{"compound": "ZrNi2Zn3", "space_group": "P6/mmm", "method": "SOGGA", "remark": "without LO-TO splitting", "highest Γ-point phonon frequency [cm-1]": 351}
{"compound": "AgHg2InTe4", "space_group": "I-42m", "method": "r²SCAN+rVV10", "remark": "without LO-TO splitting", "highest Γ-point phonon frequency [cm-1]": 166}